Q: What does r2SCAN give for orthorhombic TaAl3 (#59)?
A: The opaque-surface solar absorptance α_sol is 46 %, the T_vis of a 10 nm film is 14 %, the width of the energy range where the principal components of Re ε differ in sign is 0.00 eV and the mean imaginary part of the interband dielectric function from 800 to 2500 nm is 22.

Task: estimate the r2SCAN result for monoclinic Ba2MgSn3 (#8).
Answer: opaque-surface solar absorptance α_sol 53 %, T_vis of a 10 nm film 26 %, width of the energy range where the principal components of Re ε differ in sign 0.00 eV and mean imaginary part of the interband dielectric function from 800 to 2500 nm 16

Q: What does r2SCAN give for orthorhombic Hf2As2TeS (#44)?
A: The opaque-surface solar absorptance α_sol is 54 %, the T_vis of a 10 nm film is 37 %, the width of the energy range where the principal components of Re ε differ in sign is 0.00 eV and the mean imaginary part of the interband dielectric function from 800 to 2500 nm is 23.

Task: estimate the r2SCAN result for tetragonal CaFeSi (#129).
Answer: opaque-surface solar absorptance α_sol 50 %, T_vis of a 10 nm film 30 % and mean imaginary part of the interband dielectric function from 800 to 2500 nm 20